DSH predicts that LiIrTe2 (P6_3/mmc) has a calculated lowest direct band-gap energy E_dir of 1.269 eV.
HLE17 predicts that Mg2TaN3 (C2/c) has a calculated lowest direct band-gap energy E_dir of 2.545 eV.
r2SCAN gives chlorine (R-3m) a calculated lowest direct band-gap energy E_dir of 2.366 eV.
HSE06 gives RbLi2Sb (R-3m) a calculated lowest direct band-gap energy E_dir of 1.087 eV.
WC+SOC predicts that rock-salt cadmium sulphide (Fm-3m) ((111) biaxial strain, ε = +1.2%) (remark: doubtful: the gap is so narrow that the bands may be crossed or inverted) has a calculated lowest direct band-gap energy E_dir of 1.355 eV. Experimentally, unstrained CdS (P63mc) has a band gap of 2.42 eV (bulk).
LDA gives Hf4Se5S3 (Pm) (Pm-type order, 33% pairs of dissimilar atoms) a calculated lowest direct band-gap energy E_dir of 0.616 eV.
RS-DDH gives Mg3CdO4 (Imm2) a calculated lowest direct band-gap energy E_dir of 4.557 eV.
PBEsol predicts that NaAu3HfTe4 (P-43m) has a calculated lowest direct band-gap energy E_dir of 0.754 eV.
evGW@r2SCAN predicts that MgZnSe2 (R3m) has a calculated lowest direct band-gap energy E_dir of 3.489 eV.
HSE06 predicts that B2PSb (P-4m2) (+1.12% shear, axes [110] and [001]) has a calculated lowest direct band-gap energy E_dir of 1.293 eV.
HSE06 predicts that Li2HfS2Se (C2/m) has a calculated lowest direct band-gap energy E_dir of 2.033 eV.
B3PW91 predicts that HfS2 (P-6m2) has a calculated lowest direct band-gap energy E_dir of 2.170 eV and a median optical excitation energy of 6.836 eV.
HSE06+D3 gives C7H9N (Fdd2) (at a pressure of 1.5 GPa) a calculated lowest direct band-gap energy E_dir of 5.303 eV.
HSE06 predicts that YGeNO2 (Imma) has a calculated lowest direct band-gap energy E_dir of 2.880 eV and a directional harmonic mean hole mass ⟨1/mh*⟩⁻¹ of 0.730 m_0.
PBEsol gives CaZn2P2 (P-3m1) a calculated lowest direct band-gap energy E_dir of 1.014 eV.
HSEsol gives LiCa2NS (P4/mmm) a calculated lowest direct band-gap energy E_dir of 2.029 eV.